DFT results

monoclinic SnPt3S8 (C2/m) by r2SCAN+D3(BJ)-ATM => unit cell volume (24 atoms) 484.1 Å³